ZrNbMo14 (No. 65) / DFT-r2SCAN / unscreened plasma energy of free electrons: 7.16 eV / least unscreened plasma energy over polarisations: 6.71 eV / lowest plasmon: 11.12 eV / plasmonic quality −ε1/ε2 at 633 nm: 0.06 / sunlight absorbed by an opaque piece: 33 % / daylight through a 10 nm film: 14 %
CdZn4Se5 (No. 160), V_Zn, under growth conditions most conducive to the defect, on the 3a site at (0, 0, 0.4) / r²SCAN with HSE06 band edges (remark: further charges may be stable) / formation energy with Fermi level in mid gap: 0.92 eV
AuGeAs (No. 5) / DFT-r2SCAN / gap slope with pressure: 27.5 meV/GPa / calculated gap slope with log volume: -1.71 eV / calculated least direct gap slope with log volume: -2.82 eV / hydrostatic bulk modulus: 62.1 GPa
HfBe5 (No. 191), conduction electrons / r²SCAN + SOC (remark: The undoped crystal's own electrons and holes change the coefficient by 10 μV/K or more up to 10²¹ per cm³ at 300 K, up to 10²¹ at 600 K and up to 10²¹ at 900 K, and the second set's often at heavier doping and lower temperature too. Those values, of which some even have their sign reversed, hang on the overlap, and on giving electrons and holes the same relaxation time. HSE06 gives these bands no gap) / Seebeck coefficient at 600 K (doping 1e+18 per cm³): 16 μV/K / Seebeck coefficient at 600 K (doping 1e+19 per cm³): 16 μV/K / Seebeck coefficient at 600 K (doping 1e+20 per cm³): 16 μV/K / Seebeck coefficient at 600 K (doping 1e+21 per cm³): 13 μV/K
CoIn6Sn2 (No. 189) / DFT-r2SCAN / mean Bader charge (Co): -0.56 e / mean Bader charge (In): 0.20 e / mean Bader charge (Sn): -0.31 e
Th7Ni3 (No. 186) / DFT-r2SCAN / plasma frequency: 2.19 eV / rms Fermi velocity: 2.08 ×10⁵ m/s / resistivity times mean free path: 23.2 ×10⁻¹⁶ Ω m² / lowest plasma frequency: 2.09 eV / highest plasma frequency: 2.23 eV / resistivity times mean free path along best axis: 22.1 ×10⁻¹⁶ Ω m²
CaTiTeO6 (No. 149) / DFT-r2SCAN / vibrational free energy (50 K): 73 meV/atom / vibrational free energy (100 K): 71 meV/atom / vibrational free energy (200 K): 64 meV/atom / vibrational free energy (298 K): 49 meV/atom / vibrational free energy (600 K): -30 meV/atom / vibrational free energy (1000 K): -190 meV/atom
K2Ge2F4ICl (Pm) / DFT-PBEsol / formation energy: -2.00 eV per atom
SrTiSi2O7 (No. 63), conduction electrons / r²SCAN + SOC / highest power factor over relaxation time (300 K): 14 ×10¹⁰ W/(m K² s) / highest power factor over relaxation time (600 K): 17 ×10¹⁰ W/(m K² s) / highest power factor over relaxation time (900 K): 15 ×10¹⁰ W/(m K² s)
YIrIn5 (No. 123), (100) facet, terminated by half a plane of In, with YIrIn2 beneath / DFT-r2SCAN / work function: 4.24 eV
La2TiVN5 (No. 36), (010) facet, terminated by half a plane of N, with N beneath, from the bulk band edges / DFT-HSE06 / surface ionization energy: 5.70 eV
T′-La2PdO4 (No. 139) / HSE06 + SOC / electron mass in the lightest direction: 0.17 m_e / electron density of states mass: 1.1 m_e / effective density of conduction states at 300 K: 2.7e+19 per cm³ / hole mass: 2.2 m_e / hole mass in the lightest direction: 1.5 m_e / hole density of states mass: 12 m_e
Sr3Au4Ga4 (Immm) / DFT-r2SCAN / permittivity at 633 nm (ε1): -13 / permittivity at 633 nm (ε2): 14
C11H17NO (No. 5) / r²SCAN+rVV10 / mean Bader basin volume (C): 9.9 Å³ / mean Bader basin volume (H): 6.4 Å³ / mean Bader basin volume (O): 15.7 Å³ / mean Bader basin volume (N): 9.6 Å³
C32H22As2N4O2 (No. 2) / r²SCAN+rVV10 / formation energy: 0.04 eV per atom
GeTeSe (No. 12) / r²SCAN+rVV10 / reflectance (450 nm): 33 % / reflectance (550 nm): 32 % / reflectance (633 nm): 31 % / reflectance (650 nm): 31 %
irarsite (IrAsS) (P213) / r²SCAN+rVV10 / shear modulus: 125 GPa / Young's modulus: 307 GPa
hexagonal perovskite Ba3Cr2WO9 / r²SCAN+U / mean phonon frequency (Ba): 110 cm-1 / mean phonon frequency (Cr): 310 cm-1 / mean phonon frequency (W): 201 cm-1 / mean phonon frequency (O): 425 cm-1
Nb2Fe3Co (No. 194), (11-22) facet / DFT-r2SCAN / surface energy: 2.64 J/m²
ThCrB4 (No. 55) / DFT-r2SCAN / sizes of spin moments (with spin-orbit coupling, Cr): 1.48 μB
C10H8Br2HgN2S2 (No. 15) / r²SCAN+rVV10 / nearest neighbours (H–C): 1.08 Å / nearest neighbours (N–C): 1.33 Å / nearest neighbours (C–C): 1.38 Å / nearest neighbours (C–S): 1.77 Å / nearest neighbours (N–Hg): 2.44 Å / nearest neighbours (Hg–Br): 2.52 Å
Fe3CrV4O16 (C2) / r²SCAN+U (remark: without LO-TO splitting) / highest zone-center phonon frequency: 950 cm⁻¹
In2S2Se (Imm2) / DFT-HSE06 / calculated band gap: 1.21 eV
TiNbSb (No. 107) / DFT-r2SCAN / calculated band gap: 0.00 eV